Calculated properties

Crystal & Symmetry & Functional & Remark & CBM effective mass [m0] \\
\hline
CaPu2Br6 & C2/m & r²SCAN+rVV10 & - & 0.65 \\
rubidium tetratitanate & C2/m, no. 12 & r2SCAN & - & 2.90 \\
RbInH4 & I41/a, no. 88 & r2SCAN & - & 0.50 \\
calcium hexafluorotitanate & Fm-3m, no. 225 & HSE06 & doubtful & 4.71 \\
In2GaP3 & R3, no. 146 & SCAN & - & 0.10 \\
KAuI3 & P21/c, no. 14 & r²SCAN+rVV10 & - & 0.32 \\
MnGeI4 & C2/m & r²SCAN+U+rVV10 & - & 0.43 \\
PaOSeCl & R3m, no. 160 & r²SCAN+rVV10 & - & 14.00 \\
InSn4As5 & R3m, no. 160 & r²SCAN+rVV10 & - & 0.13 \\
RbOsCl6 & R-3m, no. 166 & r²SCAN+rVV10 & - & 29.00 \\
Mg3HgZnTe5 & R3m & r2SCAN & - & 0.12 \\
K2Co3S4 & Fmmm & r2SCAN & - & 1.20 \\